Simulation summary

| formula | space group | method | result |
|---|---|---|---|
| Y2SrO4 | Pnma, orthorhombic | r²SCAN | gap slope with pressure -4.4 meV/GPa; calculated gap slope with log volume 0.52 eV; calculated least direct gap slope with log volume 0.52 eV; hydrostatic bulk modulus 118 GPa |
| InSeO3F | P-1, triclinic | r²SCAN | gap slope with pressure 86.7 meV/GPa; calculated gap slope with log volume -3.95 eV; calculated least direct gap slope with log volume -2.65 eV; hydrostatic bulk modulus 45.6 GPa |
| BeNa2O2 | P2_1/c, monoclinic | r²SCAN | gap slope with pressure 74.7 meV/GPa; calculated gap slope with log volume -4.51 eV; calculated least direct gap slope with log volume -4.55 eV; hydrostatic bulk modulus 60.4 GPa |
| MnSn2(BO3)2 | C2/m | r2SCAN+U+rVV10 | gap slope with pressure -219 meV/GPa; calculated gap slope with log volume 7.10 eV; calculated least direct gap slope with log volume 7.55 eV; log moment slope with log volume 0.02; hydrostatic bulk modulus 32.4 GPa |
| thortveitite-type Mg2As2O7 | C2/m, monoclinic | r²SCAN | gap slope with pressure 46.9 meV/GPa; calculated gap slope with log volume -5.35 eV; calculated least direct gap slope with log volume -5.35 eV; hydrostatic bulk modulus 114 GPa |
| Ce3CI5 | P-1 | r2SCAN+U | gap slope with pressure -74.2 meV/GPa; calculated gap slope with log volume 1.12 eV; calculated least direct gap slope with log volume 0.83 eV; log moment slope with log volume 0.24; hydrostatic bulk modulus 15.0 GPa |
| Sn2Tl2S3 | C2/c, monoclinic | r2SCAN+rVV10 | gap slope with pressure -115 meV/GPa; calculated gap slope with log volume 2.73 eV; calculated least direct gap slope with log volume 2.40 eV; hydrostatic bulk modulus 23.7 GPa |
| SnRaK2Te4 | I-42m, tetragonal | r2SCAN+rVV10 | gap slope with pressure -69.4 meV/GPa; calculated gap slope with log volume 1.41 eV; calculated least direct gap slope with log volume 1.41 eV; hydrostatic bulk modulus 20.4 GPa |
| AlAuTe2 | Pccm, orthorhombic | r2SCAN+rVV10 | gap slope with pressure -296 meV/GPa; calculated gap slope with log volume 4.63 eV; calculated least direct gap slope with log volume 3.68 eV; hydrostatic bulk modulus 15.6 GPa |
| CuMgAuO4 | Imma | r²SCAN | gap slope with pressure 14.1 meV/GPa; calculated gap slope with log volume -0.71 eV; calculated least direct gap slope with log volume -0.38 eV; hydrostatic bulk modulus 50.2 GPa |
| FeGa2S4 | I-4 | r²SCAN | gap slope with pressure -12.2 meV/GPa; calculated gap slope with log volume 0.58 eV; calculated least direct gap slope with log volume 0.48 eV; log moment slope with log volume 0.05; hydrostatic bulk modulus 47.8 GPa |
| Ag2ZnSiO4 | Pc | r²SCAN | gap slope with pressure 7.2 meV/GPa; calculated gap slope with log volume -0.78 eV; calculated least direct gap slope with log volume -1.61 eV; hydrostatic bulk modulus 109 GPa |
| Ca2GeB2O7 | P-42_1m, tetragonal | r²SCAN | gap slope with pressure 58.4 meV/GPa; calculated gap slope with log volume -8.39 eV; calculated least direct gap slope with log volume -8.62 eV; hydrostatic bulk modulus 144 GPa |
| AlScTe3 | Ama2, orthorhombic | r2SCAN+rVV10 | gap slope with pressure -63.2 meV/GPa; calculated gap slope with log volume 1.06 eV; calculated least direct gap slope with log volume 1.04 eV; hydrostatic bulk modulus 16.7 GPa |
| C12H8MnN10 | P-1, triclinic | r2SCAN+rVV10 | gap slope with pressure -86.9 meV/GPa; calculated gap slope with log volume 1.00 eV; calculated least direct gap slope with log volume 1.09 eV; log moment slope with log volume -0.04; hydrostatic bulk modulus 11.5 GPa |
| C7H5N3O2 | P-1, triclinic | r2SCAN+rVV10 | gap slope with pressure -158 meV/GPa; calculated gap slope with log volume 1.97 eV; calculated least direct gap slope with log volume 1.97 eV; hydrostatic bulk modulus 12.5 GPa |
| C6H15ClN2S | P-1 | r2SCAN+rVV10 | gap slope with pressure -25.6 meV/GPa; calculated gap slope with log volume 0.34 eV; calculated least direct gap slope with log volume 0.38 eV; hydrostatic bulk modulus 13.1 GPa |
| C14H26CdN2O12 | P-1 | r2SCAN+rVV10 | gap slope with pressure -1.1 meV/GPa; calculated gap slope with log volume 0.02 eV; hydrostatic bulk modulus 14.4 GPa |
| In2Co4SrGe4 | I-42m, tetragonal | r²SCAN | gap slope with pressure 8.1 meV/GPa; calculated gap slope with log volume -0.97 eV; calculated least direct gap slope with log volume -0.73 eV; hydrostatic bulk modulus 119 GPa |
| RbAtF2 | R-3m, rhombohedral | r²SCAN | gap slope with pressure -106 meV/GPa; calculated gap slope with log volume 1.72 eV; calculated least direct gap slope with log volume 1.62 eV; hydrostatic bulk modulus 16.2 GPa |
| In4S3 | Pnnm, orthorhombic | r2SCAN+rVV10 | gap slope with pressure -67.9 meV/GPa; calculated gap slope with log volume 2.38 eV; calculated least direct gap slope with log volume 1.63 eV; hydrostatic bulk modulus 35.0 GPa |
| KNaV4O9·2H2O | C2/c | r2SCAN+U | gap slope with pressure -9.9 meV/GPa; calculated gap slope with log volume 0.43 eV; calculated least direct gap slope with log volume 0.41 eV; log moment slope with log volume 0.14; hydrostatic bulk modulus 43.0 GPa |
| BaAg2SnSe2S2 | C2 | r2SCAN+rVV10 | gap slope with pressure -59.9 meV/GPa; calculated gap slope with log volume 2.13 eV; calculated least direct gap slope with log volume 1.91 eV; hydrostatic bulk modulus 35.5 GPa |
| La2S3 | Pnma, orthorhombic | r2SCAN+rVV10 | gap slope with pressure -32.0 meV/GPa; calculated gap slope with log volume 2.38 eV; calculated least direct gap slope with log volume 2.38 eV; hydrostatic bulk modulus 74.4 GPa |
| Ta3P6TeO24 | R3 | r²SCAN | gap slope with pressure 22.1 meV/GPa; calculated gap slope with log volume -1.11 eV; calculated least direct gap slope with log volume -1.09 eV; hydrostatic bulk modulus 50.4 GPa |
| PdTiF6 | R-3 | r²SCAN | gap slope with pressure -20.6 meV/GPa; calculated gap slope with log volume 0.38 eV; calculated least direct gap slope with log volume 0.46 eV; log moment slope with log volume -0.01; hydrostatic bulk modulus 18.5 GPa |
| ZnBaSiS4 | Fdd2, orthorhombic | r2SCAN+rVV10 | gap slope with pressure 7.0 meV/GPa; calculated gap slope with log volume -0.29 eV; calculated least direct gap slope with log volume -0.02 eV; hydrostatic bulk modulus 41.6 GPa |
| La2CaO4 | Pnma, orthorhombic | r²SCAN | gap slope with pressure -31.3 meV/GPa; calculated gap slope with log volume 3.01 eV; hydrostatic bulk modulus 95.9 GPa |
| Ti3CoBa8Si8O32 | P4, tetragonal | r2SCAN+U | gap slope with pressure 9.0 meV/GPa; calculated gap slope with log volume -0.74 eV; log moment slope with log volume 0.02; hydrostatic bulk modulus 82.5 GPa |
| CrCoO3 | R-3, rhombohedral | r2SCAN+U | gap slope with pressure 0.9 meV/GPa; calculated gap slope with log volume -0.22 eV; calculated least direct gap slope with log volume 0.26 eV; log moment slope with log volume 1.65; hydrostatic bulk modulus 233 GPa |
| AgNaO | I4/mmm, tetragonal | r²SCAN | gap slope with pressure 12.5 meV/GPa; calculated gap slope with log volume -0.63 eV; calculated least direct gap slope with log volume -1.31 eV; hydrostatic bulk modulus 50.0 GPa |
| IrTlLi6O6 | R-3m, rhombohedral | r²SCAN | gap slope with pressure -6.9 meV/GPa; calculated gap slope with log volume 0.71 eV; calculated least direct gap slope with log volume 0.83 eV; log moment slope with log volume 0.21; hydrostatic bulk modulus 103 GPa |